Calculated properties

ThCaRb2O4 (P2/m) by DFT-r2SCAN → hull distance 22 meV atom⁻¹, cohesive energy 5.45 eV atom⁻¹, mass per unit volume 5.71 g/cc, E_form (SOC) -2.844 eV atom⁻¹